DFT results

| Compound | Symmetry | Theory | Result |
|---|---|---|---|
| HgAsP | R3m, rhombohedral | MACE-MPA-0+D3(BJ) (machine-learned potential) | volume of the conventional unit cell (hexagonal axes, Z = 3) 226.6 Å³; volume per atom 25.17 Å³ |
| LuRu2Si2 | I4/mmm | DFT (r2SCAN) | unit cell volume (10 atoms) 161.1 Å³; volume per atom 16.11 Å³ |
| LuCd2 | P6/mmm, hexagonal | DFT (r2SCAN) | unit cell volume (3 atoms) 69.33 Å³; volume per atom 23.11 Å³ |
| TiB | Pnma | PET-OMAD-S (machine-learned potential) | unit cell volume (8 atoms) 83.23 Å³ |
| Tl2BaTe2O8 | R-3m, rhombohedral | DFT (r2SCAN) | cell volume V (hexagonal axes, 39 atoms) 721.1 Å³ |
| Cs2YbBr2F2 | I4/mmm | r²SCAN+rVV10 | unit cell volume (Z = 2) 395.5 Å³; volume per atom 28.25 Å³ |
| TiRh2Zn | Fm-3m | PET-OMAD-S (machine-learned potential) | volume of the conventional unit cell (16 atoms) 217.4 Å³ |
| Rb2NaAgTiTe4 | C222, orthorhombic | DFT (LDA) | unit cell volume 607.2 Å³; number of atoms in the cell 18 |